With r2SCAN, we obtain for the (211) surface of RbN3 (P4/mmm) a surface energy γ of 0.16 J m⁻². Calculations on the (100) facet of SnCd2SiAs4 (I-4) (6.0 Å film) with HSE06 yield a surface energy γ of 0.58 J m⁻². Calculations on the (001) facet of GaCoFe3 (Cm) with r2SCAN+rVV10 yield a surface energy γ of 2.40 J m⁻². Calculations on the (100) facet of IrB (Cmcm) (8.1 Å film) with HSE06 (remark: doubtful: it includes the strain energy of another functional's geometry) yield a surface energy γ of 2.68 J m⁻². With r2SCAN+U, we obtain for the (011) facet of NiGd2BaO5 (Immm) a surface energy γ of 1.07 J m⁻². Calculations on the (01-18) surface of CaAl2O(BO3)2 (R-3c) (ending in O over Al, O and O) with r2SCAN yield a surface energy γ of 0.87 J m⁻². Calculations on the (311) facet of Al22NaAs13Te14 (F-43m) with r2SCAN (remark: perhaps lowered by a distortion) yield a surface energy γ of 0.76 J m⁻². Calculations on the (010) facet of WVGeSi3 (Amm2) (6.8 Å film) with PBEsol yield a surface energy γ of 2.25 J m⁻².